{"formula": "Ni₃Sb", "sg": "#194", "xc": "r2SCAN", "volume of the conventional unit cell [Å³]": 100.6, "number of atoms in the cell": 8}
{"formula": "CuGa₂RhS₅", "sg": "#8", "xc": "r²SCAN+rVV10", "unit-cell volume [Å³]": 1014, "number of atoms in the cell": 54}
{"formula": "InRhVO₆", "sg": "#2", "xc": "r2SCAN", "volume of the conventional unit cell (Z = 2) [Å³]": 216.0}
{"formula": "spinel V₃O₄", "xc": "PET-OMat-S (machine-learned potential)", "remark": "not the ground state", "unit cell volume (56 atoms) [Å³]": 644.4, "volume per atom [Å³]": 11.51}
{"formula": "MnIrCoSn", "sg": "#216", "xc": "r2SCAN", "unit cell volume (16 atoms) [Å³]": 234.2}
{"formula": "CrF2", "sg": "P21/c", "xc": "r²SCAN0", "unit cell volume (Z = 2) [Å³]": 77.10}
{"formula": "KBaScSi₂O₇", "sg": "#11", "xc": "r2SCAN", "cell volume [Å³]": 333.1, "number of formula units Z": 2, "volume per atom [Å³]": 13.88}
{"formula": "CdHgSe2", "sg": "P3m1", "xc": "PBE", "volume of the unit cell (4 atoms) [Å³]": 121.4}
{"formula": "Ti3VO8", "sg": "Cm", "xc": "PBE", "cell volume (Z = 2) [Å³]": 291.1}
{"formula": "Sc2CuSi2", "sg": "C2/m", "xc": "r2SCAN", "unit cell volume [Å³]": 330.6, "number of formula units Z": 4}
{"formula": "HfMoNb", "sg": "P4/nmm", "xc": "PET-OMat-S (machine-learned potential)", "unit cell volume (Z = 2) [Å³]": 111.5, "volume per atom [Å³]": 18.59}
{"formula": "Cs2PtBr6", "sg": "Fm-3m", "xc": "PBEsol", "conventional cell volume [Å³]": 1167, "number of formula units Z": 4}
{"formula": "In2B", "sg": "P21/m", "xc": "PBEsol", "unit-cell volume [Å³]": 1431, "number of atoms in the cell": 72}
{"formula": "HfZr₃O₈", "sg": "#47", "xc": "r2SCAN", "cell volume [Å³]": 131.2, "number of formula units Z": 1}
{"formula": "C49 TiSi2", "sg": "Cmcm", "xc": "PBE", "volume of the unit cell [Å³]": 172.1, "number of formula units Z": 4}
{"formula": "GeSb₂S₄", "sg": "#160", "xc": "LDA", "unit cell volume (hexagonal axes) [Å³]": 453.2, "number of formula units Z": 3}